Calculated properties

Compound, Symmetry, Method, Result
rutile GeO2, P42/mnm, PBE, unit cell volume 58.62 Å³; number of formula units Z 2
MgNb2Ir3, P4/mmm, r2SCAN, unit cell volume 93.85 Å³; number of atoms in the cell 6
Np3Rh3Ga8, Imm2, r2SCAN, unit-cell volume 503.7 Å³; number of formula units Z 2
Ca3Ni8Pt, R-3m, PBEsol, "unit cell volume (hexagonal axes, Z = 3) 516.2 Å³"
Co3NiCu3Zn, P-6m2, LDA, conventional cell volume (8 atoms) 86.17 Å³
TiBr2Cl, Amm2, r2SCAN+D3(BJ), unit-cell volume 427.0 Å³; number of formula units Z 4
Pd6AgAu3In2, Cm, HSE06, unit cell volume 396.6 Å³; number of atoms in the cell 24; volume per atom 16.53 Å³
La2IrPdSi4, Amm2, r2SCAN, unit cell volume 313.3 Å³; number of formula units Z 2; volume per atom 19.58 Å³
Ca4GeSe5, I4, PET-OMAD-S (machine-learned potential), unit cell volume 495.9 Å³; number of formula units Z 2; volume per atom 24.79 Å³
CrRh4CuGa2, P4/mmm, HSE06, volume of the unit cell (Z = 1) 106.3 Å³; volume per atom 13.29 Å³
GeSi2, I-4m2, GFN1-xTB (tight binding), unit cell volume 272.8 Å³; number of atoms in the cell 12
CaMgS2, Cmcm, TM, cell volume V (Z = 4) 351.0 Å³
SnGe2Si3N8, R-3m, LDA, volume of the unit cell (hexagonal axes) 395.4 Å³; number of atoms in the cell 42
TaAlSi, P21/m, r2SCAN, volume of the conventional unit cell (Z = 8) 368.9 Å³
Hf4Pt4AlInSb2, I-4, vdW-DF-cx, unit-cell volume 501.3 Å³; number of atoms in the cell 24
CrRu, Pmma, r2SCAN, unit cell volume (4 atoms) 52.88 Å³
Au12Zn3Cu, Im-3m, PBEsol, volume of the unit cell (Z = 2) 515.2 Å³
Heusler LiAg2Sn, -, PBEsol, cell volume 280.9 Å³; number of formula units Z 4
In3GaSe4, P1, PBE+D3(BJ), conventional cell volume 199.7 Å³; number of formula units Z 1
DyClF2, Cmcm, optB86b-vdW, unit cell volume 248.5 Å³; number of formula units Z 4
ScInS2, P63/mmc, r2SCAN, unit cell volume 180.2 Å³; number of formula units Z 2
La3NiGa3, C2/m, r2SCAN, unit cell volume 691.0 Å³; number of formula units Z 4
AuAg, P-6m2, PBEsol, unit-cell volume (Z = 1) 41.44 Å³
Pb3Sn2HgS6, C2/m, PBEsol0, volume of the conventional unit cell 587.3 Å³; number of formula units Z 2
NaCa7V8O16, C2/m, HSE06, cell volume V 728.3 Å³; number of formula units Z 2; volume per atom 11.38 Å³
TmCrGe, Imma, r2SCAN, volume of the conventional unit cell (Z = 16) 913.4 Å³
MoWPt4Si6, Pm, PET-OMAD-S (machine-learned potential), unit cell volume 174.7 Å³; number of formula units Z 1
ordered Mo0.25W0.75, P4/mmm, HSE06, unit-cell volume 62.83 Å³; number of atoms in the cell 4
Sr3V4In, I4/mcm, PBE, conventional cell volume (32 atoms) 943.4 Å³; volume per atom 29.48 Å³
Sr2NbMoO6, C2/m, r2SCAN+rVV10, volume of the unit cell 257.4 Å³; number of formula units Z 2
Ni2GeS4, Fd-3m, r2SCAN, conventional cell volume (56 atoms) 933.2 Å³
Mg3WN4, Pmc21, r2SCAN+rVV10, unit cell volume (32 atoms) 410.2 Å³